Simulation summary

SCAN predicts that VPd$_{3}$ [Pm$\bar{3}$m] (remark: other calculations of this phase find no net moment) has a total magnetic moment of 1.28 μB per formula unit.